Calculated properties

TaBa2O5 (No. 62)
functional: r2SCAN and HSE06
ion-clamped dielectric constant: 4.50
lattice contribution to the permittivity ε_latt: 16.4
refr. index: 2.12
linear birefringence: 0.390
below-bandgap Fresnel reflectance: 0.129
high-frequency polarizability α_∞: 16.5 Å³ per formula unit

Cr(N2H5)2(SO4)2 (P-1)
functional: DFT-HSE06
ion-clamped dielectric constant: 2.58
refr. index: 1.61
linear birefringence: 0.033
below-bandgap Fresnel reflectance: 0.054
high-frequency polarizability α_∞: 17.5 Å³ per formula unit

C2H6N4O4PRb (No. 43)
functional: DFT-HSE06
ion-clamped dielectric constant: 2.49
refr. index: 1.58
linear birefringence: 0.114
below-bandgap Fresnel reflectance: 0.050
high-frequency polarizability α_∞: 14.6 Å³ per formula unit

AlInBa2O5 (No. 194)
functional: DFT-r2SCAN
remark: has imaginary modes
ion-clamped dielectric constant: 3.53
refr. index: 1.88
linear birefringence: 0.006
below-bandgap Fresnel reflectance: 0.093
high-frequency polarizability α_∞: 16.0 Å³ per formula unit
maximum polar LO phonon wavenumber: 1034 1/cm

SrMnRhO6 (P312)
functional: DFT-HSE06
ion-clamped dielectric constant: 8.19
refr. index: 2.86
linear birefringence: 1.080
below-bandgap Fresnel reflectance: 0.232
high-frequency polarizability α_∞: 19.9 Å³ per formula unit

ThAlGa3BaN6 (No. 1)
functional: DFT-PBEsol
ion-clamped dielectric constant: 6.78
lowest Γ-point optical vibrational wavenumber: 71 1/cm
highest zone-centre vibrational frequency including the LO shift: 809 1/cm
average frequency ω_avg of the polar lattice vibrations: 173 1/cm

MgAlF5·2H2O (Imma)
functional: DFT-r2SCAN
ion-clamped dielectric constant: 1.97
lattice contribution to the permittivity ε_latt: 3.13
refr. index: 1.41
linear birefringence: 0.032
below-bandgap Fresnel reflectance: 0.028
high-frequency polarizability α_∞: 6.97 Å³ per formula unit

tetragonal Ru2Si3
functional: DFT-HSE06
ion-clamped dielectric constant: 17.9
refr. index: 4.23
linear birefringence: 0.290
below-bandgap Fresnel reflectance: 0.381
high-frequency polarizability α_∞: 13.9 Å³ per formula unit

HfBa2OS3 (No. 71)
functional: DFT-HSE06
ion-clamped dielectric constant: 5.15
refr. index: 2.27
linear birefringence: 0.152
below-bandgap Fresnel reflectance: 0.151
high-frequency polarizability α_∞: 23.5 Å³ per formula unit

Rb2GeSi3O9 (No. 176)
functional: DFT-r2SCAN
ion-clamped dielectric constant: 2.73
lattice contribution to the permittivity ε_latt: 4.00
refr. index: 1.65
linear birefringence: 0.012
below-bandgap Fresnel reflectance: 0.060
high-frequency polarizability α_∞: 17.2 Å³ per formula unit

TaAg3Te4 (No. 215)
functional: DFT-HSE06
ion-clamped dielectric constant: 6.32
refr. index: 2.51
linear birefringence: 0.000
below-bandgap Fresnel reflectance: 0.186
high-frequency polarizability α_∞: 39.1 Å³ per formula unit

ThBeO3 (No. 221)
functional: r2SCANh
ion-clamped dielectric constant: 5.10
lowest Γ-point optical vibrational wavenumber: 77 1/cm
highest zone-centre vibrational frequency including the LO shift: 722 1/cm

BaMg2B2O6 (No. 2)
functional: DFT-r2SCAN
ion-clamped dielectric constant: 2.61
lattice contribution to the permittivity ε_latt: 6.11
refr. index: 1.62
linear birefringence: 0.071
below-bandgap Fresnel reflectance: 0.055
high-frequency polarizability α_∞: 12.6 Å³ per formula unit

InSbSe (Pm)
functional: r2SCAN and r2SCAN+rVV10
ion-clamped dielectric constant: 7.80
lattice contribution to the permittivity ε_latt: 2.02
refr. index: 2.79
linear birefringence: 0.403
below-bandgap Fresnel reflectance: 0.223
high-frequency polarizability α_∞: 16.6 Å³ per formula unit

Ba3IrO6 (C2/m)
functional: PBEsol+U
ion-clamped dielectric constant: 6.71
lattice contribution to the permittivity ε_latt: 15.7
refr. index: 2.59
linear birefringence: 0.200
below-bandgap Fresnel reflectance: 0.196
high-frequency polarizability α_∞: 25.7 Å³ per formula unit

InBi2S4Cl (No. 12)
functional: DFT-HSE06
ion-clamped dielectric constant: 8.67
refr. index: 2.95
linear birefringence: 0.267
below-bandgap Fresnel reflectance: 0.243
high-frequency polarizability α_∞: 31.9 Å³ per formula unit

Ti4Bi2O11 (No. 15)
functional: DFT-HSE06
ion-clamped dielectric constant: 5.49
refr. index: 2.34
linear birefringence: 0.115
below-bandgap Fresnel reflectance: 0.161
high-frequency polarizability α_∞: 29.9 Å³ per formula unit

PdRb2Te2 (No. 71)
functional: DFT-HSE06
ion-clamped dielectric constant: 6.42
refr. index: 2.53
linear birefringence: 1.214
below-bandgap Fresnel reflectance: 0.188
high-frequency polarizability α_∞: 26.6 Å³ per formula unit

Cs3B6H12Se4Br (No. 186)
functional: DFT-r2SCAN
ion-clamped dielectric constant: 3.08
lattice contribution to the permittivity ε_latt: 2.62
refr. index: 1.76
linear birefringence: 0.000
below-bandgap Fresnel reflectance: 0.075
high-frequency polarizability α_∞: 43.3 Å³ per formula unit